Calculated properties

| compound | symmetry | method | result |
|---|---|---|---|
| C10H16MoN6 | P-1 | r²SCAN+rVV10 | n-type DOS effective mass 3.0 m_0; effective density of states for electrons at room temperature 1.3e+20 per cm³; splitting between the lowest and second-lowest conduction bands 0.27 eV; effective mass of a hole (m*h) 15 m_0; valence band DOS mass 9.6 m_0; effective DOS Nv (T = 300 K) 7.5e+20 per cm³ |
| Br1 F2 N3 Sr6 | P-3m1 | r²SCAN | n-type DOS effective mass 0.40 m_0; effective density of states for electrons at room temperature 6.3e+18 per cm³; splitting between the lowest and second-lowest conduction bands 0.40 eV; effective mass of a hole (m*h) 10 m_0; valence band DOS mass 19 m_0; effective DOS Nv (T = 300 K) 2.1e+21 per cm³ |
| langasite-type lanthanum gallium germanate | - | r²SCAN | n-type DOS effective mass 0.45 m_0; effective density of states for electrons at room temperature 7.6e+18 per cm³; splitting between the lowest and second-lowest conduction bands 0.99 eV; effective mass of a hole (m*h) 4.4 m_0; valence band DOS mass 7.4 m_0; effective DOS Nv (T = 300 K) 5e+20 per cm³ |
| orthorhombic caesium calcium iodide | - | r²SCAN+rVV10 | n-type DOS effective mass 1.6 m_0; effective density of states for electrons at room temperature 4.9e+19 per cm³; splitting between the lowest and second-lowest conduction bands 0.00 eV; effective mass of a hole (m*h) 2.4 m_0; valence band DOS mass 6.0 m_0; effective DOS Nv (T = 300 K) 3.7e+20 per cm³ |
| Bi1 Cu1 F2 S1 | Cmcm | r²SCAN | n-type DOS effective mass 0.50 m_0; effective density of states for electrons at room temperature 8.8e+18 per cm³; splitting between the lowest and second-lowest conduction bands 0.23 eV; effective mass of a hole (m*h) 1.1 m_0; valence band DOS mass 1.3 m_0; effective DOS Nv (T = 300 K) 3.7e+19 per cm³ |
| columbite calcium metaniobate | - | r²SCAN | n-type DOS effective mass 12 m_0; effective density of states for electrons at room temperature 1e+21 per cm³; splitting between the lowest and second-lowest conduction bands 0.00 eV; effective mass of a hole (m*h) 3.6 m_0; valence band DOS mass 5.5 m_0; effective DOS Nv (T = 300 K) 3.2e+20 per cm³ |
| CaYO2Cl | C2/m | r²SCAN | n-type DOS effective mass 0.47 m_0; effective density of states for electrons at room temperature 8e+18 per cm³; splitting between the lowest and second-lowest conduction bands 1.32 eV; effective mass of a hole (m*h) 3.0 m_0; valence band DOS mass 3.9 m_0; effective DOS Nv (T = 300 K) 2e+20 per cm³ |
| Al2 O9 P2 Rb2 | P-1 | r²SCAN | n-type DOS effective mass 0.49 m_0; effective density of states for electrons at room temperature 8.5e+18 per cm³; splitting between the lowest and second-lowest conduction bands 2.46 eV; effective mass of a hole (m*h) 9.8 m_0; valence band DOS mass 9.7 m_0; effective DOS Nv (T = 300 K) 7.6e+20 per cm³ |
| CaLaCr2O6 | Pmn21 | r²SCAN+U | n-type DOS effective mass 4.6 m_0; effective density of states for electrons at room temperature 2.5e+20 per cm³; separation between the lowest conduction band and the next one of the same spin 0.00 eV; effective mass of a hole (m*h) 8.5 m_0; valence band DOS mass 11 m_0; effective DOS Nv (T = 300 K) 8.6e+20 per cm³ |
| Ba2FeV2O8(OH) | P21/m | r²SCAN+U | n-type DOS effective mass 30 m_0; effective density of states for electrons at room temperature 4e+21 per cm³; separation between the lowest conduction band and the next one of the same spin 0.01 eV; effective mass of a hole (m*h) 16 m_0; valence band DOS mass 11 m_0; effective DOS Nv (T = 300 K) 9.5e+20 per cm³ |
| astatine monoiodide | Cmcm | r²SCAN+rVV10 | n-type DOS effective mass 1.8 m_0; effective density of states for electrons at room temperature 5.8e+19 per cm³; splitting between the lowest and second-lowest conduction bands 0.00 eV; effective mass of a hole (m*h) 0.40 m_0; valence band DOS mass 3.3 m_0; effective DOS Nv (T = 300 K) 1.5e+20 per cm³ |
| Ag1 F8 Zn3 | Cm | r²SCAN | n-type DOS effective mass 4.8 m_0; effective density of states for electrons at room temperature 2.7e+20 per cm³; separation between the lowest conduction band and the next one of the same spin 3.49 eV; absolute energy difference between the majority- and minority-spin conduction band edges 3.40 eV; effective mass of a hole (m*h) 3.1 m_0; valence band DOS mass 4.9 m_0 |
| Se4 Te1 Ti1 | Imma | r²SCAN+rVV10 | n-type DOS effective mass 1.1 m_0; effective density of states for electrons at room temperature 2.8e+19 per cm³; splitting between the lowest and second-lowest conduction bands 0.12 eV; effective mass of a hole (m*h) 0.13 m_0; valence band DOS mass 0.12 m_0; effective DOS Nv (T = 300 K) 1.1e+18 per cm³ |
| Li2 Sb1 Sc1 Se4 | P2/m | r²SCAN | n-type DOS effective mass 1.4 m_0; effective density of states for electrons at room temperature 4.2e+19 per cm³; splitting between the lowest and second-lowest conduction bands 0.20 eV; effective mass of a hole (m*h) 0.31 m_0; valence band DOS mass 0.42 m_0; effective DOS Nv (T = 300 K) 6.9e+18 per cm³ |
| C3 Na2 O9 Pb2 | Amm2 | r²SCAN | n-type DOS effective mass 0.77 m_0; effective density of states for electrons at room temperature 1.7e+19 per cm³; splitting between the lowest and second-lowest conduction bands 0.40 eV; effective mass of a hole (m*h) 1.2 m_0; valence band DOS mass 1.3 m_0; effective DOS Nv (T = 300 K) 3.5e+19 per cm³ |
| CsLi2CeBr6 | R-3 | r²SCAN+U | n-type DOS effective mass 27 m_0; effective density of states for electrons at room temperature 3.5e+21 per cm³; separation between the lowest conduction band and the next one of the same spin 0.00 eV; absolute energy difference between the majority- and minority-spin conduction band edges 0.84 eV; valence band DOS mass 22 m_0; effective DOS Nv (T = 300 K) 2.5e+21 per cm³ |
| epsilon-Bi2O3 | Pccn | r²SCAN | n-type DOS effective mass 0.62 m_0; effective density of states for electrons at room temperature 1.2e+19 per cm³; splitting between the lowest and second-lowest conduction bands 0.15 eV; effective mass of a hole (m*h) 1.3 m_0; valence band DOS mass 1.5 m_0; effective DOS Nv (T = 300 K) 4.5e+19 per cm³ |
| B1 rubidium fluoride | - | r²SCAN | n-type DOS effective mass 0.48 m_0; effective density of states for electrons at room temperature 8.4e+18 per cm³; splitting between the lowest and second-lowest conduction bands 4.05 eV; effective mass of a hole (m*h) 3.7 m_0; valence band DOS mass 21 m_0; effective DOS Nv (T = 300 K) 2.3e+21 per cm³ |
| ordered Hf0.5Ti0.5O2 | P-1 | r²SCAN | n-type DOS effective mass 9.9 m_0; effective density of states for electrons at room temperature 7.9e+20 per cm³; splitting between the lowest and second-lowest conduction bands 0.01 eV; effective mass of a hole (m*h) 2.3 m_0; valence band DOS mass 3.7 m_0; effective DOS Nv (T = 300 K) 1.8e+20 per cm³ |
| As2 Ni2 O8 Sr1 | R-3 | r²SCAN+U | n-type DOS effective mass 0.41 m_0; effective density of states for electrons at room temperature 6.7e+18 per cm³; separation between the lowest conduction band and the next one of the same spin 0.52 eV; effective mass of a hole (m*h) 6.9 m_0; valence band DOS mass 5.8 m_0; effective DOS Nv (T = 300 K) 3.5e+20 per cm³ |
| C13H19NO5 | P21 | r²SCAN+rVV10 | n-type DOS effective mass 6.6 m_0; effective density of states for electrons at room temperature 4.2e+20 per cm³; splitting between the lowest and second-lowest conduction bands 0.02 eV; effective mass of a hole (m*h) 11 m_0; valence band DOS mass 9.6 m_0; effective DOS Nv (T = 300 K) 7.5e+20 per cm³ |
| Cs2 Hf1 Sc2 Se6 | C2/m | r²SCAN+rVV10 | n-type DOS effective mass 1.3 m_0; effective density of states for electrons at room temperature 3.8e+19 per cm³; splitting between the lowest and second-lowest conduction bands 0.31 eV; effective mass of a hole (m*h) 0.57 m_0; valence band DOS mass 1.7 m_0; effective DOS Nv (T = 300 K) 5.5e+19 per cm³ |
| Ga1 I2 K1 | Cm | r²SCAN+rVV10 | n-type DOS effective mass 0.66 m_0; effective density of states for electrons at room temperature 1.3e+19 per cm³; splitting between the lowest and second-lowest conduction bands 0.29 eV; effective mass of a hole (m*h) 0.40 m_0; valence band DOS mass 0.62 m_0; effective DOS Nv (T = 300 K) 1.2e+19 per cm³ |
| strontium hafnium sulfide | P21/m | r²SCAN | n-type DOS effective mass 0.84 m_0; effective density of states for electrons at room temperature 1.9e+19 per cm³; splitting between the lowest and second-lowest conduction bands 0.34 eV; effective mass of a hole (m*h) 1.0 m_0; valence band DOS mass 1.7 m_0; effective DOS Nv (T = 300 K) 5.7e+19 per cm³ |
| strontium zinc oxysulfide | P212121 | r²SCAN | n-type DOS effective mass 0.30 m_0; effective density of states for electrons at room temperature 4.1e+18 per cm³; splitting between the lowest and second-lowest conduction bands 1.45 eV; effective mass of a hole (m*h) 1.8 m_0; valence band DOS mass 2.8 m_0; effective DOS Nv (T = 300 K) 1.2e+20 per cm³ |
| Ag1 Cl6 K1 Tl1 | C2 | r²SCAN+rVV10 | n-type DOS effective mass 7.8 m_0; effective density of states for electrons at room temperature 5.4e+20 per cm³; separation between the lowest conduction band and the next one of the same spin 1.25 eV; effective mass of a hole (m*h) 12 m_0; valence band DOS mass 10 m_0; effective DOS Nv (T = 300 K) 8.4e+20 per cm³ |
| C14H11Br2N3O2 | P-1 | r²SCAN+rVV10 | n-type DOS effective mass 13 m_0; effective density of states for electrons at room temperature 1.2e+21 per cm³; splitting between the lowest and second-lowest conduction bands 0.03 eV; valence band DOS mass 16 m_0; effective DOS Nv (T = 300 K) 1.5e+21 per cm³; energy separation ΔE to the next valence band 0.18 eV |
| Y2GeAt2 | R-3m | r²SCAN+rVV10 | n-type DOS effective mass 1.8 m_0; effective density of states for electrons at room temperature 6.2e+19 per cm³; splitting between the lowest and second-lowest conduction bands 2.36 eV; effective mass of a hole (m*h) 0.74 m_0; valence band DOS mass 1.5 m_0; effective DOS Nv (T = 300 K) 4.7e+19 per cm³ |
| ordered CaSn0.5Ge0.5Se2 | P2/m | r²SCAN+rVV10 | n-type DOS effective mass 0.30 m_0; effective density of states for electrons at room temperature 4.2e+18 per cm³; splitting between the lowest and second-lowest conduction bands 0.68 eV; effective mass of a hole (m*h) 0.39 m_0; valence band DOS mass 0.36 m_0; effective DOS Nv (T = 300 K) 5.3e+18 per cm³ |
| C16H16BrNO5 | P21 | r²SCAN+rVV10 | n-type DOS effective mass 8.5 m_0; effective density of states for electrons at room temperature 6.2e+20 per cm³; splitting between the lowest and second-lowest conduction bands 0.00 eV; effective mass of a hole (m*h) 4.1 m_0; valence band DOS mass 12 m_0; effective DOS Nv (T = 300 K) 1e+21 per cm³ |
| Ba3 Bi3 Sc1 | Cmce | r²SCAN+rVV10 | n-type DOS effective mass 2.0 m_0; effective density of states for electrons at room temperature 6.9e+19 per cm³; splitting between the lowest and second-lowest conduction bands 0.00 eV; effective mass of a hole (m*h) 0.87 m_0; valence band DOS mass 1.0 m_0; effective DOS Nv (T = 300 K) 2.6e+19 per cm³ |
| C18H16N2PtS2 | Cc | r²SCAN+rVV10 | n-type DOS effective mass 13 m_0; effective density of states for electrons at room temperature 1.1e+21 per cm³; splitting between the lowest and second-lowest conduction bands 0.00 eV; effective mass of a hole (m*h) 26 m_0; valence band DOS mass 16 m_0; effective DOS Nv (T = 300 K) 1.6e+21 per cm³ |